Simulation summary

HfSi$_2$O$_6$ [C2/c] / an optimally tuned hybrid (PBE-based, with a spin-orbit correction) / computed energy difference ΔE$_g$ between the smallest direct and fundamental band gaps using the optimally tuned (OT) hybrid: 0.06 eV
Ta3VB8 [P6/mmm] / r2SCAN meta-GGA / mean Bader atomic volume of tantalum: 11.2 Å^3 / mean Bader atomic volume of vanadium: 8.2 Å^3 / mean Bader atomic volume of boron: 7.9 Å^3
wurtzite-derived magnesium germanium nitride / r2SCAN meta-GGA / 1D u$_{rms}$(Mg) at 298 K: 0.070 Å / 1D u$_{rms}$(Ge) at 298 K: 0.055 Å / 1D u$_{rms}$(N) at 298 K: 0.066 Å
M-yttrium tantalate / r2SCAN meta-GGA / static dielectric constant κ: 18.7
tetragonal TiAl$_3$(001) covered by perovskite Ti$_3$AlC(100) / r2SCAN+rVV10 / ideal work of separation: 3.45 J/m2 / shortest nearest-neighbour distance across the interface: 2.04 Å / contact potential difference Φ(Ti$_3$AlC) − Φ(TiAl$_3$): 0.02 eV
barium thiocyanate [C2/c] / r2SCAN meta-GGA / effective mass m$_n$* for electrons 5° away from the a axis: 1.3 m_0 / electron effective mass along the b axis: 3.1 m_0 / electron effective mass at 5° from the normal to the ab plane: 3.5 m_0
BaTeS$_2$ [Imm2] / r2SCAN+rVV10 and r2SCAN / main Raman peak position: 52 cm⁻¹ / area fraction of the most intense Raman line in per cent: 49 / scattering efficiency of the strongest Raman line: 8700 ×10⁻⁹ per cm per sr / Raman scattering efficiency integrated over the whole spectrum: 18000 ×10⁻⁹ per cm per sr / directionally averaged high-frequency permittivity: 5.73
tribarium tungstate [Fm$\bar{3}$m] / r2SCANh / magnetic moment per atom: 0.00 Bohr magnetons per atom
CaIr$_4$Si$_3$ [P4/mmm] / r2SCAN meta-GGA / worst-axis ρ$_{0λ}$: 14.5 ×10⁻¹⁶ Ω m²
P-6m2 MoP(10-10) on Ia-3 Ho2O3(100) / r2SCAN+rVV10 (remark: this method failed a lab check: work of separation) / ideal work of separation: 1.23 J/m2
Ta$_2$SbO$_7$ [Cc] / r2SCAN+rVV10 / computed energy gap: 2.09 eV
Fe3B [Pnma], -1% biaxial strain in the (010) plane / HSE06 hybrid DFT / magnetic moment per atom: 1.89 Bohr magnetons per atom